Mn2CoNi2PtAl2 (No. 115)
functional: DFT (r2SCAN)
sizes of spin moments (with spin-orbit coupling, Mn): 3.63 μB
sizes of spin moments (with spin-orbit coupling, Co): 1.54 μB
sizes of spin moments (with spin-orbit coupling, Pt): 0.26 μB
net spin moment (with spin-orbit coupling): 10.40 μB per formula unit

SrAg2ZrCl8 (P-1)
functional: r2SCAN+rVV10
energy above hull: 54 meV/atom
cohesive energy: 3.87 eV/atom
density: 3.60 g/cm³

NbPd2Te3 (No. 11)
functional: r2SCAN+rVV10
density: 7.72 g/cm³
energy above competing phases: 12 meV/atom
cohesive energy: 4.30 eV/atom
states at Fermi level: 0.47 per eV per atom

Ca2Au3Ga (No. 8)
functional: DFT (r2SCAN)
unscreened plasma energy of free electrons: 4.20 eV
least unscreened plasma energy over polarisations: 3.34 eV
lowest plasmon: 9.05 eV
plasmonic quality −ε1/ε2 at 633 nm: 0.41
sunlight absorbed by an opaque piece: 36 %
daylight through a 10 nm film: 34 %

Y2PTe (P63/mmc), (10-11) surface, ending in half a plane of P over Te
functional: r2SCAN+rVV10
outer atoms move out from slab middle (P): -0.14 Å

Mg2In2SeS4 (P-3m1), interstitial H
functional: r2SCAN+rVV10, against HSE06's band edges
defect's deepest level, from the nearer band edge: 0.31 eV
defect's donor level, below the conduction-band bottom: 0.31 eV
defect's acceptor level, above the valence-band top: 1.03 eV
formation energy of interstitial H⁺ at the valence-band top: 0.46 eV

P21/c Ag2SiS3(001) on F-43m CdTe(100)
functional: r2SCAN+rVV10
work of separation: 0.77 J/m²
shortest distance across: 2.67 Å
interface dipole: -0.20 eV

ordered Sr0.5Ca0.5SiP2 (No. 82)
functional: DFT (r2SCAN)
remark: elastically unstable
elastic constant (C16): -11.3 GPa

Pm-3m BaZrO3 (100) with a P21/c Ag2SiS3 (001) overlayer
functional: r2SCAN+rVV10
work of separation: 0.69 J/m²
shortest distance across: 2.46 Å
interface dipole: 1.39 eV

Ti4TaSi5 (P4/mmm), on the lattice of Ti4TaAl5
functional: DFT (r2SCAN)
density of states within about 0.2 eV of the Fermi level: 0.568 states/eV per atom

C5H12CuN2O4 (No. 2)
functional: r2SCAN+rVV10
electrons per atom (filled shells, C 2p): 3.0
band centre from the valence band top (filled shells, C 2p): -5.46 eV
electrons per atom (filled shells, O 2p): 4.6
band centre from the valence band top (filled shells, O 2p): -4.19 eV

SiS (No. 36)
functional: r2SCAN+SOC
remark: The undoped crystal's own electrons and holes change the coefficient by 10 μV/K or more up to 10¹⁹ per cm³ at 600 K and up to 10¹⁹ at 900 K, and the second set's often at heavier doping and lower temperature too. Those values, of which some even have their sign reversed, hang on the gap, and on giving electrons and holes the same relaxation time. r2SCAN usually makes a gap too narrow. HSE06 gives these bands a gap of 0.83 eV
undoped Seebeck coefficient (c, 300 K): -103 μV/K
undoped Seebeck coefficient (c, 600 K): -81 μV/K
undoped Seebeck coefficient (c, 900 K): -76 μV/K